r2SCAN run on BiYO4 (space group No. 15), evaluated at temperature T = 600 K finished: 50% thermal conductivity accumulation frequency at 100 nm grain size = 73 cm^-1, 90% thermal conductivity accumulation frequency at 100 nm grain size = 365 cm^-1
r2SCAN run on Sr2BaGe3O9 (space group No. 2), evaluated at temperature T = 600 K finished: 50% thermal conductivity accumulation frequency at 100 nm grain size = 42 cm^-1, 90% thermal conductivity accumulation frequency at 100 nm grain size = 295 cm^-1
r2SCAN+U run on spinel Fe2ZnO4, evaluated at temperature T = 600 K finished: 50% thermal conductivity accumulation frequency at 100 nm grain size = 89 cm^-1, 90% thermal conductivity accumulation frequency at 100 nm grain size = 238 cm^-1
r2SCAN+rVV10 run on PaAcS4 (space group No. 123), evaluated at temperature T = 600 K finished: 50% thermal conductivity accumulation frequency at 100 nm grain size = 59 cm^-1, 90% thermal conductivity accumulation frequency at 100 nm grain size = 211 cm^-1
r2SCAN run on ZnMg2F6 (space group No. 164), evaluated at temperature T = 600 K finished: 50% thermal conductivity accumulation frequency at 100 nm grain size = 73 cm^-1, 90% thermal conductivity accumulation frequency at 100 nm grain size = 247 cm^-1
r2SCAN+rVV10 run on DyTlS2 (space group No. 166), evaluated at temperature T = 300 K finished: 50% thermal conductivity accumulation frequency at 100 nm grain size = 82 cm^-1, 90% thermal conductivity accumulation frequency at 100 nm grain size = 189 cm^-1
r2SCAN run on VMn2Se4 (space group No. 12), evaluated at temperature T = 600 K finished: 50% thermal conductivity accumulation frequency at 100 nm grain size = 59 cm^-1, 90% thermal conductivity accumulation frequency at 100 nm grain size = 138 cm^-1
r2SCAN+U run on SrNi2V2O8 (space group I41cd), at 600 K finished: 50% thermal conductivity accumulation frequency at 100 nm grain size = 55 cm^-1, 90% thermal conductivity accumulation frequency at 100 nm grain size = 268 cm^-1
r2SCAN+U run on NiZnMg14O16 (space group No. 123), evaluated at temperature T = 300 K finished: 50% thermal conductivity accumulation frequency at 100 nm grain size = 213 cm^-1, 90% thermal conductivity accumulation frequency at 100 nm grain size = 430 cm^-1
r2SCAN+rVV10 run on AlSe (space group No. 12), evaluated at temperature T = 300 K finished: 50% thermal conductivity accumulation frequency at 100 nm grain size = 69 cm^-1, 90% thermal conductivity accumulation frequency at 100 nm grain size = 123 cm^-1
r2SCAN run on Mg2SrN2 (space group No. 164), evaluated at temperature T = 600 K finished: 50% thermal conductivity accumulation frequency at 100 nm grain size = 113 cm^-1, 90% thermal conductivity accumulation frequency at 100 nm grain size = 358 cm^-1
r2SCAN run on In2BaSi3O10 (space group No. 11), evaluated at temperature T = 300 K finished: 50% thermal conductivity accumulation frequency at 100 nm grain size = 66 cm^-1, 90% thermal conductivity accumulation frequency at 100 nm grain size = 235 cm^-1